Hf2FeCo in Fm-3m was studied in DFT-r2SCAN, where its sizes of spin moments (with spin-orbit coupling, Hf) equals 0.27 μB, its sizes of spin moments (with spin-orbit coupling, Fe) equals 1.20 μB, its sizes of spin moments (with spin-orbit coupling, Co) equals 1.26 μB and its net spin moment (with spin-orbit coupling) equals 1.18 μB per formula unit.